First-principles data

- Ag (110)/La$_{2}$TiO$_{5}$ (001) stack, coincidence cell 2: r2SCAN+rVV10 with HSE06 band edges (remark: this method failed a lab check: a barrier's change between two metals on one substrate) n-type Schottky barrier 1.49 eV, p-type Schottky barrier 3.61 eV
- monoclinic antimony trisulfide (Sb$_{2}$S$_{3}$) (C2/m), $\mathrm{F_{S}}$, site 4i at 0.43 0 0.15: r2SCAN+rVV10 with HSE06 band edges (remark: further charges may be stable) 300 K emission peak width (FWHM) for capture of a VBM hole by the -1 charge state 0.46 eV
- Na3RaAs2 (Immm): r2SCAN+SOC SOC-induced valence-band spin splitting 0.00 meV, coefficient α of the SOC-induced valence-band spin splitting 0.00 eV Å, conduction-band spin splitting 0.00 meV, conduction-band spin-splitting constant α 0.00 eV Å
- cubic Gd$_{3}$ScO$_{6}$ (Ia$\bar{3}$): DFT-r2SCAN modulus of rigidity (G) 63 GPa, E-modulus 164 GPa
- orthorhombic CsRbS$_{2}$ (Pnma): r2SCAN+rVV10 energy above the convex hull 3 meV/atom, energy of cohesion 3.07 eV/atom, crystal density 3.22 g/cm^3
- SrMgSF2 (P4mm): DFT-r2SCAN absolute value of the nuclear quadrupole coupling constant of magnesium 0.590 MHz, highest nuclear quadrupole resonance frequency of magnesium 0.177 MHz, principal component of the electric field gradient at the sulfur site 3.32 ×10²¹ V/m², EFG asymmetry parameter η at the S site 0.00, absolute value of the nuclear quadrupole coupling constant of sulfur 5.58 MHz, highest nuclear quadrupole resonance frequency of sulfur 2.79 MHz
- orthorhombic CrFe$_{2}$Rh$_{5}$ (Pbam): DFT-r2SCAN Cr 3d partial density of states at the Fermi level per eV per Cr atom 0.74, Fe 3d partial density of states at the Fermi level per eV per Fe atom 0.44, Rh 4d partial density of states at the Fermi level per eV per Rh atom 0.91
- hexagonal MoPd$_{7}$ (P$\bar{6}$m2): EAM (force field) bulk modulus 172 GPa
- Ba2CaAl2As4 (C2/m): r2SCAN+rVV10 enthalpy of formation -1.17 eV/atom
- cubic barium bismuthate (Fm$\bar{3}$m), holes: r2SCAN+SOC (remark: The undoped crystal's own electrons and holes change the coefficient by 10 μV/K or more up to 10²⁰ per cm³ at 300 K, up to 10²¹ at 600 K and up to 10²¹ at 900 K, and the second set's often at heavier doping and lower temperature too. Those values, of which some even have their sign reversed, hang on the overlap, and on giving electrons and holes the same relaxation time. r2SCAN can close a real gap. HSE06 gives these bands a gap of 0.26 eV) S (300 K, doping 1e+18 cm⁻³) 17 μV K⁻¹, S (300 K, doping 1e+19 cm⁻³) 23 μV K⁻¹, S (300 K, doping 1e+20 cm⁻³) 71 μV K⁻¹, S (300 K, doping 1e+21 cm⁻³) 57 μV K⁻¹
- Mg2Ir2Al (P4/mbm): DFT-r2SCAN CIE 1976 lightness 80, CIE 1976 a* coordinate -5, CIELAB b* 8, chroma in the CIE L*a*b* colour space 10
- LaPaN2Te (I4mm): DFT-r2SCAN u$_{rms}$ of La along c at 298 K 0.074 Å, rms displacement of La perpendicular to c at 298 K 0.070 Å, u$_{rms}$ of Pa along c at 298 K 0.074 Å, rms displacement of Pa perpendicular to c at 298 K 0.063 Å, u$_{rms}$ of N along c at 298 K 0.092 Å, rms displacement of N perpendicular to c at 298 K 0.073 Å
- monoclinic Nd$_{3}$Si$_{2}$O$_{8}$Cl (C2/c), at 600 K: DFT-r2SCAN lattice heat conductivity 1.1 W/(m K), κ$_{lat}$ without phonon-isotope scattering 1.2 W/(m K), lattice thermal conductivity κ$_{L}$ for 100 nm grains 1.1 W/(m K), phononic thermal diffusivity 0.43 mm²/s, ρc_v 2.65 MJ/(m³ K), anharmonic linewidth/frequency (heat-capacity-weighted, %) 7.0
- orthorhombic KY$_{2}$CuS$_{4}$ (Cmcm), gap: G0W0, wavelength: 248, thickness: 500: DFT-r2SCAN calculated Kane energy E$_{P}$ of the lowest direct interband transition 0.00 eV
- hexagonal MnV$_{3}$S$_{8}$ (P6$_{3}$mc), at 600 K: DFT-r2SCAN heat-carrier mean free path (median) 25 nm, median velocity of the phonons responsible for heat conduction 3.0 km s⁻¹, median heat-carrier lifetime 6.8 ps
- inverse spinel magnesium gallate (Imma), at 300 K: DFT-r2SCAN frequency at which the normalised accumulated lattice thermal conductivity reaches 50% 81 1/cm, frequency at which the normalised accumulated lattice thermal conductivity reaches 90% 188 1/cm